Computed values

r²SCAN+rVV10, from the Fermi surface run on Th2Te3 (space group No. 62) finished: mean plasma frequency = 1.15 eV
r²SCAN, from the Fermi surface run on Sr2Ta5O9 (space group P4/mmm) finished: mean plasma frequency = 3.18 eV
r²SCAN, from the Fermi surface run on ScHfC2 (space group R-3m) finished: mean plasma frequency = 6.24 eV
r²SCAN, from the Fermi surface run on Pd5Te4 (space group No. 25) finished: mean plasma frequency = 3.16 eV
r²SCAN, from the Fermi surface run on Ir13Fe3 (space group No. 38) finished: mean plasma frequency = 3.24 eV
r²SCAN, from the Fermi surface run on LiBa3Os2O9 (space group P63/mmc) finished: mean plasma frequency = 0.59 eV
r²SCAN+rVV10, from the Fermi surface run on Zr2S3 (space group No. 148) finished: mean plasma frequency = 3.00 eV